| compound | space group | method | energy above hull (E$_{hull}$) [meV atom⁻¹] | cohesive energy per atom [eV per atom] | electronic density of states at the Fermi level N(E$_{F}$) [per eV per atom] | γ$_{bare}$ [mJ/(mol K²)] | density ρ [g cm⁻³] |
|---|---|---|---|---|---|---|---|
| NiRh$_{5}$Se$_{8}$ | F-43m | DFT-r2SCAN | 28 | 4.18 | 0.61 | 20.2 | 7.46 |